Crystal  Symmetry  Functional  Plasma frequency [eV]  Rms Fermi velocity [×10⁵ m/s]  Resistivity times mean free path [×10⁻¹⁶ Ω m²]  Lowest plasma frequency [eV]  Highest plasma frequency [eV]  Resistivity times mean free path along best axis [×10⁻¹⁶ Ω m²]
CuAu2Zn  P4/mmm  r2SCAN  8.39  11.9  8.57  7.48  8.81  7.94
Ca2ScPt4Si3  P-4m2  r2SCAN  3.60  4.70  18.2  2.72  3.97  15.0
Am2Ge  P-62m  r2SCAN  1.03  1.28  73.6  0.88  1.28  58.5